Computed values

ferroelectric tin thiohypodiphosphate by r²SCAN → E$_f$ -0.42 eV per atom
tetragonal SrAu$_2$Ge$_2$ in #129 by r²SCAN → imaginary part of the interband dielectric function at 3 eV 9.4, imaginary part of the interband dielectric function at 5 eV 7.1
inverse weberite ZnFeF$_5$·2H$_2$O by r2SCAN+U → B$_0$ 63 GPa
Sr4Al6O12S in I-43m by r²SCAN → phonon cutoff frequency 943 cm-1, mean vibrational frequency 403 cm-1, Debye characteristic temperature from the first moment of the phonon spectrum 774 K, largest phonon band gap 95 cm-1, zero-point energy (ZPE) 75.0 meV/atom, specific isochoric heat capacity c$_v$ at T = 298 K 0.559 J/(g K)
(100) olivine-type sodium tetrachlorozincate surface, terminated by Na over 2 Cl, from the bulk band edges by HSE → surface electron affinity (EA) 1.69 eV
monoclinic Sr$_{11}$Os$_4$O$_{24}$ in #15 by r²SCAN → largest sphere-integrated spin magnetic moment 0.82 μ_B, mean spin splitting ⟨ΔE$_s$⟩ of the filled bands (topmost 1 eV) 0.015 eV, avg. spin splitting (CBM to CBM + 1 eV) 0.014 eV
Si2SeS3 in Cm, interstitial H by r2SCAN+rVV10 with HSE06 band edges → (-1/+1) defect level above the top of the valence band 1.99 eV, (-1/+1) defect level below the bottom of the conduction band 1.51 eV
tetragonal VNbWC$_3$ in #107 by SCAN+rVV10 → electronic density of states near the Fermi level (within about 0.2 eV) 0.452 states/eV per atom
rhombohedral LiFeF$_6$ in #148, cell parameters taken from LiOsF$_6$ by PET-OMat-S (machine-learned potential) → lowest optical phonon frequency at Γ (imaginary shown as negative) 64.13 cm-1
triclinic Rh(O$_2$)F$_4$ in #2 by r2SCAN+rVV10 → elastic stiffness constant C$_{45}$ -1.3 GPa, elastic stiffness constant C$_{46}$ -0.5 GPa, elastic stiffness constant C$_{56}$ 2.9 GPa
HfZrO4 in Pc, La on Hf's site next to a vacancy of O, an ordered alloy by PBE0 → (+1/+2) defect level above the top of the valence band 0.84 eV, (0/+1) defect level above the top of the valence band 4.30 eV, (-1/0) defect level above the top of the valence band 4.91 eV, (-2/-1) defect level above the top of the valence band 5.58 eV, (-3/-2) defect level above the top of the valence band 5.59 eV
monoclinic CrRuSbO$_7$ in #4 by r2SCAN+U+rVV10 → site magnetic moment (max.) 2.41 μ_B, magnetic polarization J 0.00 T, magnitude of the spin polarisation of the Fermi-level density of states 0.00 %, energy of the lowest non-ferromagnetic order relative to the ferromagnetic state -15 meV per magnetic atom